Computed values

Task: estimate the r²SCAN result for LaScB12 [P4/mmm, no. 123] (remark: metallic, and in good metals electrons carry most of the heat).
Answer: Pugh ratio (K/G) 2.10, speed of longitudinal sound waves 8.72 km s⁻¹, transverse wave speed c_T 4.71 km s⁻¹, Debye-averaged speed of sound 5.25 km s⁻¹, T_D 728 K and minimum lattice thermal conductivity κ_min 2.2 W m-1 K-1

Task: estimate the r²SCAN+rVV10 result for La6AsP5 [C2/m, no. 12].
Answer: Pugh ratio (K/G) 1.61, speed of longitudinal sound waves 5.17 km s⁻¹, transverse wave speed c_T 3.01 km s⁻¹, Debye-averaged speed of sound 3.34 km s⁻¹, T_D 328 K and minimum lattice thermal conductivity κ_min 0.68 W m-1 K-1

Task: estimate the r²SCAN result for Fe2Ni3 [C2/m, no. 12] (remark: metallic, and in good metals electrons carry most of the heat).
Answer: Pugh ratio (K/G) 2.69, speed of longitudinal sound waves 5.88 km s⁻¹, transverse wave speed c_T 2.93 km s⁻¹, Debye-averaged speed of sound 3.29 km s⁻¹, T_D 439 K and minimum lattice thermal conductivity κ_min 1.3 W m-1 K-1

Task: estimate the r²SCAN result for Zr3Cu4Sn2 [P-62m, no. 189] (remark: metallic, and in good metals electrons carry most of the heat).
Answer: Pugh ratio (K/G) 2.01, speed of longitudinal sound waves 5.12 km s⁻¹, transverse wave speed c_T 2.80 km s⁻¹, Debye-averaged speed of sound 3.12 km s⁻¹, T_D 357 K and minimum lattice thermal conductivity κ_min 0.88 W m-1 K-1

Task: estimate the r²SCAN result for Co2PdPt2 [C2/m] (remark: metallic, and in good metals electrons carry most of the heat).
Answer: Pugh ratio (K/G) 2.63, speed of longitudinal sound waves 4.61 km s⁻¹, transverse wave speed c_T 2.32 km s⁻¹, Debye-averaged speed of sound 2.60 km s⁻¹, T_D 322 K and minimum lattice thermal conductivity κ_min 0.89 W m-1 K-1

Task: estimate the r²SCAN result for Ca2ScTaO6 [P2_1/m, no. 11].
Answer: Pugh ratio (K/G) 1.72, speed of longitudinal sound waves 7.35 km s⁻¹, transverse wave speed c_T 4.21 km s⁻¹, Debye-averaged speed of sound 4.67 km s⁻¹, T_D 604 K and minimum lattice thermal conductivity κ_min 1.7 W m-1 K-1

Q: What does r²SCAN give for Zr3Mn2Ag [P4/mmm, no. 123] (remark: metallic, and in good metals electrons carry most of the heat)?
A: The Pugh ratio (K/G) is 2.33, the speed of longitudinal sound waves is 4.46 km s⁻¹, the transverse wave speed c_T is 2.33 km s⁻¹, the Debye-averaged speed of sound is 2.61 km s⁻¹, the T_D is 289 K and the minimum lattice thermal conductivity κ_min is 0.70 W m-1 K-1.

Task: estimate the r²SCAN result for CaLa3Au4 [I4/mmm, no. 139] (remark: metallic, and in good metals electrons carry most of the heat).
Answer: Pugh ratio (K/G) 3.99, speed of longitudinal sound waves 3.02 km s⁻¹, transverse wave speed c_T 1.31 km s⁻¹, Debye-averaged speed of sound 1.48 km s⁻¹, T_D 148 K and minimum lattice thermal conductivity κ_min 0.36 W m-1 K-1